Simulation summary

Mn₃WV₈ (P4̄m2) / AM05 (remark: another spin order may be lower) / net moment per formula unit: 4.8 μB
BaPdMnGa (R3m) / DFT-r2SCAN (remark: another spin order may be lower) / magnetic moment: 3.99 μB per formula unit
Mo4TcO14 (P3m1) / r2SCAN+U / magnetic moment: 0.00 μB per formula unit
Zn(OH)2·3H2O (C2) / r2SCAN+rVV10 / net magnetic moment: 0.00 μB per formula unit
YFeB₂ (Pnma) / DFT-r2SCAN / magnetic moment: 0.00 μB per formula unit
BaSr₃Ni₂O₈ (Amm2) / DFT-r2SCAN (remark: another spin order may be lower) / net moment: 1.27 μB/formula unit
Na3Si3N5 (P21) / DFT-HSE06 / magnetic moment per formula unit: 0.00 μB
Sc₃RuBr₄ (Pnma) / r2SCAN+rVV10 / total spin moment: 0.00 μB/formula unit
NdPt (Pnma) / DFT-r2SCAN (remark: 4f moments left out) / net magnetic moment: 0.00 μB/formula unit
Mn₄C (Pm3̄m) / DFT-PBEsol (remark: doubtful) / total spin moment: 0.14 μB per formula unit
MoWSb₂ (P3̄m1) / DFT-PBEsol / net moment per formula unit: 0.00 μB
Y₄ThN₅ (I4/m) / DFT-r2SCAN / total magnetic moment: 0.00 μB/formula unit